First-principles data

largely disordered BeW in contact with amorphous HfSiO₄, interfacial oxygen 2 nm⁻² by DFT (r2SCAN) (remark: a learned potential made the glass) -> work function of the separated electrode 4.616 eV, unrelaxed work of separation 1.960 J/m²
largely disordered MgRu in contact with amorphous HfO₂, interfacial oxygen 7 nm⁻² by DFT (r2SCAN) (remark: a learned potential made the glass) -> work function of the separated electrode 3.855 eV
AlGa in contact with amorphous ZrO₂ by DFT (r2SCAN) (remark: a learned potential made the glass) -> work function of the separated electrode 4.14 eV, unrelaxed work of separation 1.74 J/m²
crystalline Ta₃ZrN₄ in contact with amorphous HfO₂, interfacial oxygen 7 nm⁻² by DFT (r2SCAN) (remark: a learned potential made the glass) -> work function of the separated electrode 5.147 eV